We ran PBEsol+DMFT on PdSi2 in I4/mcm, #140 and found that its electronic heat capacity coefficient γ is 2.523 mJ/(mol K²). We ran r2SCAN meta-GGA on MnNi5Se8 in F-43m, #216 and found that its energy above hull is 37 meV/atom, its cohesive energy is 3.74 eV/atom, its states at Fermi level is 0.44 per eV per atom, its unenhanced Sommerfeld coefficient is 14.4 mJ/(mol K²) and its density is 6.28 g/cm³. We ran r2SCAN meta-GGA on PtMgSr3O6 in R-3c, #167 and found that its vibrational entropy (50 K) is 14 J/(mol K), its vibrational entropy (100 K) is 60 J/(mol K), its vibrational entropy (200 K) is 162 J/(mol K), its vibrational entropy (298 K) is 243 J/(mol K), its vibrational entropy (600 K) is 415 J/(mol K) and its vibrational entropy (1000 K) is 550 J/(mol K). We ran r2SCAN meta-GGA on InAg3 in P-6m2, #187 and found that its entropy at 298.15 K is 189.56 J/(mol K). When GaNiBa in P6_3/mmc, #194 is calculated with PBEsol+DMFT, the electronic heat capacity coefficient γ is 9.561 mJ/(mol K²). We ran r2SCAN meta-GGA on RbBrO4 in Pnma, #62 and found that its isochoric heat capacity (50 K) is 51.0 J/(mol K), its isochoric heat capacity (100 K) is 73.2 J/(mol K), its isochoric heat capacity (200 K) is 98.4 J/(mol K), its isochoric heat capacity (298 K) is 114.6 J/(mol K), its isochoric heat capacity (600 K) is 136.8 J/(mol K) and its isochoric heat capacity (1000 K) is 144.6 J/(mol K). When PtHfBa in P4/nmm, #129 is calculated with r2SCAN meta-GGA, the energy above hull is 65 meV/atom, the cohesive energy is 5.44 eV/atom, the states at Fermi level is 1.00 per eV per atom, the unenhanced Sommerfeld coefficient is 7.05 mJ/(mol K²), the density is 9.95 g/cm³ and the formation energy with spin-orbit coupling is -0.748 eV/atom. When Rh3MnSc2 in Cmmm, #65 is calculated with r2SCAN meta-GGA, the energy above hull is 12 meV/atom, the cohesive energy is 5.49 eV/atom, the states at Fermi level is 0.29 per eV per atom, the unenhanced Sommerfeld coefficient is 4.02 mJ/(mol K²) and the density is 8.03 g/cm³. When Ga2Zn3Ni3 in Pmmm, #47 is calculated with PBEsol+DMFT, the electronic heat capacity coefficient γ is 8.440 mJ/(mol K²). When SrMnCuAs2 in I-4m2 is calculated with r2SCAN meta-GGA, the energy above hull is 13 meV/atom, the cohesive energy is 3.69 eV/atom, the states at Fermi level is 0.22 per eV per atom, the unenhanced Sommerfeld coefficient is 2.65 mJ/(mol K²) and the density is 5.74 g/cm³. When TiZr2Te4 in C2/m, #12 is calculated with r2SCAN+rVV10, the energy above hull is 0.0 meV/atom, the cohesive energy is 4.86 eV/atom, the states at Fermi level is 0.51 per eV per atom, the unenhanced Sommerfeld coefficient is 8.40 mJ/(mol K²), the density is 6.66 g/cm³ and the formation energy with spin-orbit coupling is -1.008 eV/atom. When Sr2Ir4AlGe3 in P-4m2 is calculated with r2SCAN meta-GGA, the energy above hull is 57 meV/atom, the cohesive energy is 5.45 eV/atom, the states at Fermi level is 0.38 per eV per atom, the unenhanced Sommerfeld coefficient is 9.1 mJ/(mol K²), the density is 10.54 g/cm³ and the formation energy with spin-orbit coupling is -0.697 eV/atom.